When Nb4W (space group I4/m) is calculated with hybrid DFT (HSE06), the unit cell volume (Z = 2) is 173.5 Å³.
When Hf2Ni2Sb (space group P4/mbm) is calculated with DFT (r2SCAN), the cell volume V is 167.5 Å³ and the number of formula units Z is 2.
We ran DFT-PBEsol on Sr3Sc2O6 (space group I4/mmm) and found that its cell volume V is 324.1 Å³ and its number of formula units Z is 2.
We ran DFT-PBEsol on MgTaCu4 (space group F-43m) and found that its cell volume is 324.0 Å³ and its number of formula units Z is 4.